Calculated properties

According to r2SCAN+U, VP4O12 (C2/m) has a magnetisation of 0.043 T. According to r2SCAN meta-GGA, Fe3NiPt4 (Pmma) has a magnetisation of 1.28 T and a spin polarisation at Fermi level of -37 %. According to r2SCAN+U, CuMg2Ta2O8 (C2/c) has a magnetisation of 0.081 T. At the r2SCAN+U level, Rb2Ni(H2P2O7)2·2H2O (P-1) shows a magnetisation of 0.064 T. According to r2SCAN meta-GGA, Fe2RuPt8 (C2/m) has a magnetisation of 0.82 T and a spin polarisation at Fermi level of -20 %. According to r2SCAN meta-GGA, copper(III) oxide (Cmmm) has a magnetisation of 0.33 T and a spin polarisation at Fermi level of -20 %. According to r2SCAN meta-GGA, Mn2Fe3Al4 (P-3m1) has a magnetisation of 1.33 T and a spin polarisation at Fermi level of -31 %. According to r2SCAN+rVV10, RbRu(NH3)6(ClO4)2Cl2 (R-3) has a magnetisation of 0.030 T. According to r2SCAN meta-GGA, RhPd12Au3 (P4/mmm) has a magnetisation of 0.25 T and a spin polarisation at Fermi level of -61 %. According to r2SCAN meta-GGA, Ni7Rh2Pd (P-1) has a magnetisation of 0.75 T and a spin polarisation at Fermi level of -74 %. According to r2SCAN meta-GGA, VMnNiIr (Pmmm) has a magnetisation of 0.55 T and a spin polarisation at Fermi level of -48 %. At the r2SCAN+U level, Tl3Cu2CrF9 (C2/m) shows a magnetisation of 0.21 T and a spin polarisation at Fermi level of -100 %.